Simulation summary

Task: estimate the r²SCAN+SOC result for electrons as charge carriers in Na₃MgCO₇P (P2₁/m, no. 11).
Answer: Seebeck coefficient at 300 K and a carrier concentration of 1e+18 cm⁻³ -429 uV/K, Seebeck coefficient at 300 K and a carrier concentration of 1e+19 cm⁻³ -236 uV/K and Seebeck coefficient at 300 K and a carrier concentration of 1e+20 cm⁻³ -82 uV/K

Task: estimate the HSE06+SOC result for p-type conduction in SnPO₄F (Pnma, no. 62).
Answer: Seebeck coefficient at 300 K and a carrier concentration of 1e+18 cm⁻³ 762 uV/K, Seebeck coefficient at 300 K and a carrier concentration of 1e+19 cm⁻³ 564 uV/K, Seebeck coefficient at 300 K and a carrier concentration of 1e+20 cm⁻³ 365 uV/K and Seebeck coefficient at 300 K and a carrier concentration of 1e+21 cm⁻³ 165 uV/K

Task: estimate the HSE06+SOC result for p-type conduction in Ca₃BaSi₁₀O₆N₁₂ (P1, no. 1).
Answer: Seebeck coefficient at 300 K and a carrier concentration of 1e+18 cm⁻³ 603 uV/K, Seebeck coefficient at 300 K and a carrier concentration of 1e+19 cm⁻³ 405 uV/K, Seebeck coefficient at 300 K and a carrier concentration of 1e+20 cm⁻³ 208 uV/K and Seebeck coefficient at 300 K and a carrier concentration of 1e+21 cm⁻³ 57 uV/K

Q: What does HSE06+SOC give for holes in Ba2Cu2S3 (C2/m)?
A: The Seebeck coefficient at 300 K and a carrier concentration of 1e+18 cm⁻³ is 592 uV/K, the Seebeck coefficient at 300 K and a carrier concentration of 1e+19 cm⁻³ is 394 uV/K, the Seebeck coefficient at 300 K and a carrier concentration of 1e+20 cm⁻³ is 202 uV/K and the Seebeck coefficient at 300 K and a carrier concentration of 1e+21 cm⁻³ is 68 uV/K.

Task: estimate the r²SCAN+SOC result for p-type conduction in Sr₃Ge₂N₂ (P2₁/m, no. 11) (remark: The undoped crystal's own electrons and holes change the coefficient by 10 μV/K or more up to 10²¹ per cm³ at 300 K, up to 10²¹ at 600 K and up to 10²¹ at 900 K, and the second set's often at heavier doping and lower temperature too. Those values, of which some even have their sign reversed, hang on the overlap, and on giving electrons and holes the same relaxation time. r2SCAN can close a real gap. HSE06 gives these bands no gap).
Answer: Seebeck coefficient at 300 K and a carrier concentration of 1e+18 cm⁻³ -3 uV/K, Seebeck coefficient at 300 K and a carrier concentration of 1e+19 cm⁻³ -3 uV/K, Seebeck coefficient at 300 K and a carrier concentration of 1e+20 cm⁻³ -3 uV/K and Seebeck coefficient at 300 K and a carrier concentration of 1e+21 cm⁻³ -6 uV/K

Q: What does r²SCAN+SOC give for p-type conduction in BiRbF₆ (R-3, no. 148) (remark: The holes are so heavy that they may hop rather than move in bands, which the calculation assumes)?
A: The Seebeck coefficient at 300 K and a carrier concentration of 1e+18 cm⁻³ is 876 uV/K, the Seebeck coefficient at 300 K and a carrier concentration of 1e+19 cm⁻³ is 678 uV/K, the Seebeck coefficient at 300 K and a carrier concentration of 1e+20 cm⁻³ is 480 uV/K and the Seebeck coefficient at 300 K and a carrier concentration of 1e+21 cm⁻³ is 281 uV/K.

Task: estimate the r²SCAN+SOC result for electrons as charge carriers in cubic MoLiCsO₄.
Answer: Seebeck coefficient at 300 K and a carrier concentration of 1e+18 cm⁻³ -719 uV/K, Seebeck coefficient at 300 K and a carrier concentration of 1e+19 cm⁻³ -521 uV/K, Seebeck coefficient at 300 K and a carrier concentration of 1e+20 cm⁻³ -325 uV/K and Seebeck coefficient at 300 K and a carrier concentration of 1e+21 cm⁻³ -144 uV/K

Q: What does HSE06+SOC give for p-type conduction in InScS₃ (P2₁/m, no. 11)?
A: The Seebeck coefficient at 300 K and a carrier concentration of 1e+18 cm⁻³ is 498 uV/K, the Seebeck coefficient at 300 K and a carrier concentration of 1e+19 cm⁻³ is 302 uV/K, the Seebeck coefficient at 300 K and a carrier concentration of 1e+20 cm⁻³ is 128 uV/K and the Seebeck coefficient at 300 K and a carrier concentration of 1e+21 cm⁻³ is 44 uV/K.

Q: What does r²SCAN+SOC give for electrons as charge carriers in Sr₂PO₃N (Pnma, no. 62)?
A: The Seebeck coefficient at 300 K and a carrier concentration of 1e+18 cm⁻³ is -403 uV/K, the Seebeck coefficient at 300 K and a carrier concentration of 1e+19 cm⁻³ is -213 uV/K and the Seebeck coefficient at 300 K and a carrier concentration of 1e+20 cm⁻³ is -68 uV/K.

Task: estimate the HSE06+SOC result for electrons as charge carriers in CrBa₃N₃ (P6₃/m, no. 176).
Answer: Seebeck coefficient at 300 K and a carrier concentration of 1e+18 cm⁻³ -13 uV/K, Seebeck coefficient at 300 K and a carrier concentration of 1e+19 cm⁻³ -13 uV/K, Seebeck coefficient at 300 K and a carrier concentration of 1e+20 cm⁻³ -10 uV/K and Seebeck coefficient at 300 K and a carrier concentration of 1e+21 cm⁻³ 7 uV/K

Q: What does HSE06+SOC give for holes in Li5TaO5 (C2/m)?
A: The Seebeck coefficient at 300 K and a carrier concentration of 1e+18 cm⁻³ is 728 uV/K, the Seebeck coefficient at 300 K and a carrier concentration of 1e+19 cm⁻³ is 530 uV/K, the Seebeck coefficient at 300 K and a carrier concentration of 1e+20 cm⁻³ is 333 uV/K and the Seebeck coefficient at 300 K and a carrier concentration of 1e+21 cm⁻³ is 150 uV/K.

Q: What does HSE06+SOC give for electrons in Ga2TiO5 (Cmcm)?
A: The Seebeck coefficient at 300 K and a carrier concentration of 1e+18 cm⁻³ is -547 uV/K, the Seebeck coefficient at 300 K and a carrier concentration of 1e+19 cm⁻³ is -350 uV/K, the Seebeck coefficient at 300 K and a carrier concentration of 1e+20 cm⁻³ is -166 uV/K and the Seebeck coefficient at 300 K and a carrier concentration of 1e+21 cm⁻³ is -60 uV/K.

Task: estimate the HSE06+SOC result for holes in 2H-WSe2 (P63/mmc).
Answer: Seebeck coefficient at 300 K and a carrier concentration of 1e+18 cm⁻³ 505 uV/K, Seebeck coefficient at 300 K and a carrier concentration of 1e+19 cm⁻³ 313 uV/K, Seebeck coefficient at 300 K and a carrier concentration of 1e+20 cm⁻³ 154 uV/K and Seebeck coefficient at 300 K and a carrier concentration of 1e+21 cm⁻³ 31 uV/K

Q: What does HSE06+SOC give for electrons as charge carriers in IrSrP (P2₁3, no. 198)?
A: The Seebeck coefficient at 300 K and a carrier concentration of 1e+18 cm⁻³ is 4 uV/K, the Seebeck coefficient at 300 K and a carrier concentration of 1e+19 cm⁻³ is 4 uV/K, the Seebeck coefficient at 300 K and a carrier concentration of 1e+20 cm⁻³ is 4 uV/K and the Seebeck coefficient at 300 K and a carrier concentration of 1e+21 cm⁻³ is 2 uV/K.

Q: What does r²SCAN+SOC give for p-type conduction in NiTaP (Pnma, no. 62) (remark: The undoped crystal's own electrons and holes change the coefficient by 10 μV/K or more up to 10²¹ per cm³ at 300 K, up to 10²¹ at 600 K and up to 10²¹ at 900 K, and the second set's often at heavier doping and lower temperature too. Those values hang on the overlap, and on giving electrons and holes the same relaxation time. r2SCAN can close a real gap. HSE06 gives these bands no gap)?
A: The Seebeck coefficient at 300 K and a carrier concentration of 1e+18 cm⁻³ is 23 uV/K, the Seebeck coefficient at 300 K and a carrier concentration of 1e+19 cm⁻³ is 24 uV/K, the Seebeck coefficient at 300 K and a carrier concentration of 1e+20 cm⁻³ is 30 uV/K and the Seebeck coefficient at 300 K and a carrier concentration of 1e+21 cm⁻³ is 41 uV/K.

Q: What does r²SCAN+SOC give for electrons as charge carriers in Zn₄SeS₃ (P-43m, no. 215)?
A: The Seebeck coefficient at 300 K and a carrier concentration of 1e+18 cm⁻³ is -279 uV/K, the Seebeck coefficient at 300 K and a carrier concentration of 1e+19 cm⁻³ is -111 uV/K and the Seebeck coefficient at 300 K and a carrier concentration of 1e+20 cm⁻³ is -29 uV/K.

Task: estimate the r²SCAN+SOC result for electrons as charge carriers in K₂NaN₃H₆ (P4₂/m, no. 84).
Answer: Seebeck coefficient at 300 K and a carrier concentration of 1e+18 cm⁻³ -400 uV/K, Seebeck coefficient at 300 K and a carrier concentration of 1e+19 cm⁻³ -210 uV/K and Seebeck coefficient at 300 K and a carrier concentration of 1e+20 cm⁻³ -68 uV/K

Q: What does r²SCAN+SOC give for holes in K2NaBP2 (C2/m)?
A: The Seebeck coefficient at 300 K and a carrier concentration of 1e+18 cm⁻³ is 617 uV/K, the Seebeck coefficient at 300 K and a carrier concentration of 1e+19 cm⁻³ is 419 uV/K, the Seebeck coefficient at 300 K and a carrier concentration of 1e+20 cm⁻³ is 229 uV/K and the Seebeck coefficient at 300 K and a carrier concentration of 1e+21 cm⁻³ is 60 uV/K.

Task: estimate the HSE06+SOC result for electrons as charge carriers in Au₃P₁₁ (Cm, no. 8).
Answer: Seebeck coefficient at 300 K and a carrier concentration of 1e+18 cm⁻³ -520 uV/K, Seebeck coefficient at 300 K and a carrier concentration of 1e+19 cm⁻³ -325 uV/K, Seebeck coefficient at 300 K and a carrier concentration of 1e+20 cm⁻³ -151 uV/K and Seebeck coefficient at 300 K and a carrier concentration of 1e+21 cm⁻³ -40 uV/K

Q: What does r²SCAN+SOC give for holes in Bi10O12(SeO4)3 (C2) (remark: The holes are so heavy that they may hop rather than move in bands, which the calculation assumes)?
A: The Seebeck coefficient at 300 K and a carrier concentration of 1e+18 cm⁻³ is 714 uV/K, the Seebeck coefficient at 300 K and a carrier concentration of 1e+19 cm⁻³ is 516 uV/K, the Seebeck coefficient at 300 K and a carrier concentration of 1e+20 cm⁻³ is 317 uV/K and the Seebeck coefficient at 300 K and a carrier concentration of 1e+21 cm⁻³ is 111 uV/K.

Q: What does HSE06+SOC give for p-type conduction in 2H-GaCuO₂?
A: The Seebeck coefficient at 300 K and a carrier concentration of 1e+18 cm⁻³ is 817 uV/K, the Seebeck coefficient at 300 K and a carrier concentration of 1e+19 cm⁻³ is 619 uV/K, the Seebeck coefficient at 300 K and a carrier concentration of 1e+20 cm⁻³ is 420 uV/K and the Seebeck coefficient at 300 K and a carrier concentration of 1e+21 cm⁻³ is 220 uV/K.

Task: estimate the r²SCAN+SOC result for electrons as charge carriers in In₄BiAgS₈ (R3m, no. 160) (remark: The undoped crystal's own electrons and holes change the coefficient by 10 μV/K or more up to 10¹⁹ per cm³ at 600 K and up to 10¹⁹ at 900 K, and the second set's often at heavier doping and lower temperature too. Those values hang on the gap, and on giving electrons and holes the same relaxation time. r2SCAN usually makes a gap too narrow. HSE06 gives these bands a gap of 0.66 eV).
Answer: Seebeck coefficient at 300 K and a carrier concentration of 1e+18 cm⁻³ -309 uV/K, Seebeck coefficient at 300 K and a carrier concentration of 1e+19 cm⁻³ -131 uV/K and Seebeck coefficient at 300 K and a carrier concentration of 1e+20 cm⁻³ -31 uV/K

Q: What does HSE06+SOC give for p-type conduction in chalcopyrite GaAgTe₂?
A: The Seebeck coefficient at 300 K and a carrier concentration of 1e+18 cm⁻³ is 370 uV/K, the Seebeck coefficient at 300 K and a carrier concentration of 1e+19 cm⁻³ is 199 uV/K, the Seebeck coefficient at 300 K and a carrier concentration of 1e+20 cm⁻³ is 92 uV/K and the Seebeck coefficient at 300 K and a carrier concentration of 1e+21 cm⁻³ is 29 uV/K.

Q: What does HSE06+SOC give for electrons as charge carriers in KSbO₂ (C2/c, no. 15)?
A: The Seebeck coefficient at 300 K and a carrier concentration of 1e+18 cm⁻³ is -437 uV/K, the Seebeck coefficient at 300 K and a carrier concentration of 1e+19 cm⁻³ is -243 uV/K and the Seebeck coefficient at 300 K and a carrier concentration of 1e+20 cm⁻³ is -85 uV/K.